Within DFT (PBEsol), In3Al3N5P [P3m1] is found to have a unit cell volume of 172.4 Å³ and a number of formula units Z of 1.
perovskite CdVO3 [Pnma] was studied in r2SCAN+U, where its unit cell volume equals 213.4 Å³ and its number of formula units Z equals 4.